{"compound": "Sc3TiCo4", "space_group": "Im-3m", "method": "PBEsol, quasi-harmonic to first order, at constant pressure, with the electrons' part, if any", "PBEsol specific heat at constant pressure at 300 K [J/(mol K)]": 190.4}
{"compound": "CoB", "space_group": "Pnma", "method": "PBEsol, quasi-harmonic to first order, at constant pressure, with the electrons' part, if any", "PBEsol specific heat at constant pressure at 300 K [J/(mol K)]": 36.6, "measured": "heat capacity = 34.6 J/(mol K) (B27, 298 K)"}
{"compound": "Fe7Co", "space_group": "Im-3m", "method": "PBEsol, quasi-harmonic to first order, at constant pressure, with the electrons' part, if any", "PBEsol specific heat at constant pressure at 300 K [J/(mol K)]": 185.6}
{"compound": "rhenium dinitride (ReN2)", "space_group": "P21/c", "method": "PBEsol, quasi-harmonic to first order, at constant pressure, with the electrons' part, if any", "PBEsol specific heat at constant pressure at 300 K [J/(mol K)]": 46.2}
{"compound": "perovskite calcium manganite (CaMnO3)", "space_group": "Pnma", "method": "PBEsol, quasi-harmonic to first order, at constant pressure, with the electrons' part, if any", "PBEsol specific heat at constant pressure at 300 K [J/(mol K)]": 98.5}
{"compound": "Mn5O8", "space_group": "C2/m", "method": "PBEsol, quasi-harmonic to first order, at constant pressure, with the electrons' part, if any", "PBEsol specific heat at constant pressure at 300 K [J/(mol K)]": 247}
{"compound": "CoNi4Be8", "space_group": "R-3m", "method": "PBEsol, quasi-harmonic to first order, at constant pressure, with the electrons' part, if any", "PBEsol specific heat at constant pressure at 300 K [J/(mol K)]": 251}
{"compound": "Cr2TeO6", "space_group": "P42/mnm", "method": "PBEsol, quasi-harmonic to first order, at constant pressure, with the electrons' part, if any", "PBEsol specific heat at constant pressure at 300 K [J/(mol K)]": 164.7}
{"compound": "BaMn2O(PO4)2", "space_group": "C2", "method": "PBEsol, quasi-harmonic to first order, at constant pressure, with the electrons' part, if any", "PBEsol specific heat at constant pressure at 300 K [J/(mol K)]": 242}
{"compound": "pyrite-type osmium ditelluride (OsTe2)", "method": "PBEsol, quasi-harmonic to first order, at constant pressure, with the electrons' part, if any", "PBEsol specific heat at constant pressure at 300 K [J/(mol K)]": 72.0}
{"compound": "anti-Th3P4-type Tb4Bi3", "method": "PBEsol, quasi-harmonic to first order, at constant pressure, with the electrons' part, if any", "PBEsol specific heat at constant pressure at 300 K [J/(mol K)]": 180.6}
{"compound": "Sr8Pd", "space_group": "Fm-3m", "method": "PBEsol, quasi-harmonic to first order, at constant pressure, with the electrons' part, if any", "PBEsol specific heat at constant pressure at 300 K [J/(mol K)]": 231.3}
{"compound": "Eu2Cu3Ag6In8", "space_group": "R-3m", "method": "PBEsol, quasi-harmonic to first order, at constant pressure, with the electrons' part, if any", "PBEsol specific heat at constant pressure at 300 K [J/(mol K)]": 490}